First-principles data

Task: estimate the r²SCAN+rVV10 result for YbAgCs2Cl6 (space group Fm-3m).
Answer: energy above hull 0.0 meV/atom, cohesive energy 3.62 eV/atom, density 4.31 g/cm³ and formation energy with spin-orbit coupling -2.144 eV/atom

Task: estimate the r²SCAN+rVV10 result for cubic HfRu(110) on top of cubic CsHgF3(110).
Answer: shortest distance across 2.01 Å and interface dipole -0.69 eV

Task: estimate the DFT (PBEsol) result for GaIn2PAs2 (space group P3m1).
Answer: lowest optical phonon at the zone centre (negative if imaginary) 43.99 cm⁻¹, mean lattice thermal conductivity at 300 K 19.11 W/(m K), lattice thermal conductivity across the c axis at 300 K 19.57 W/(m K), lattice thermal conductivity along the c axis at 300 K 18.20 W/(m K) and mean lattice thermal conductivity at 300 K with a single isotope of each element 19.22 W/(m K)

Task: estimate the r²SCAN+SOC result for GeIr2Se5 (space group P2/m) (remark: The undoped crystal's own electrons and holes change the coefficient by 10 μV/K or more up to 10¹⁸ per cm³ at 600 K and up to 10¹⁹ at 900 K, and the second set's often at heavier doping and lower temperature too. Those values, of which some even have their sign reversed, hang on the gap, and on giving electrons and holes the same relaxation time. r2SCAN usually makes a gap too narrow. HSE06 gives these bands a gap of 1.30 eV).
Answer: undoped Seebeck coefficient (600 K) -282 μV/K and undoped Seebeck coefficient (900 K) -212 μV/K